Sn2Ni2ZrHf (P-4m2, no. 115) by DFT-PBEsol => shear modulus (Hill average) 81.85 GPa, Young's modulus (Hill average) 204.9 GPa, highest zone-centre vibration of the computed cell 239.8 cm⁻¹, energy of mixing from HfNiSn and ZrNiSn in the F-43m structure 0.297 meV/atom, Poisson's ratio (Hill average) 0.252, longitudinal speed of sound in a polycrystal 5.136 km/s
sinoite (disilicon dinitride oxide), external pressure of 8 GPa by PET-OMAD-S (machine-learned potential) => shear modulus (Hill average) 90.86 GPa, Young's modulus (Hill average) 198.7 GPa, Poisson's ratio (Hill average) 0.093, longitudinal speed of sound in a polycrystal 8.213 km/s, transverse speed of sound in a polycrystal 5.500 km/s, elastic Debye temperature 802.5 K; vs measured: Si2N2O (Cmc21) at ambient pressure: shear modulus 92 GPa (ceramic, hot-pressed), Young's modulus 220 GPa (ceramic, hot-pressed), Poisson's ratio 0.2 (ceramic, hot pressed with 5 wt% MgO, 99% dense)
ordered Hf0.5Zr0.5 (R-3m, no. 166) by PET-OMAD-S (machine-learned potential) => shear modulus (Hill average) 19.68 GPa, Young's modulus (Hill average) 55.23 GPa, elastic constant C11 136.0 GPa, elastic constant C12 79.72 GPa, elastic constant C13 69.55 GPa, elastic constant C33 148.2 GPa
ordered K0.5Na1.5O (Pn-3m, no. 224) by WC => shear modulus (Hill average) 16.37 GPa, Young's modulus (Hill average) 43.51 GPa, highest zone-centre vibration of the computed cell 411.8 cm⁻¹, energy of mixing from Na2O and K2O in the Fm-3m structure 63.24 meV/atom, Poisson's ratio (Hill average) 0.329, longitudinal speed of sound in a polycrystal 5.214 km/s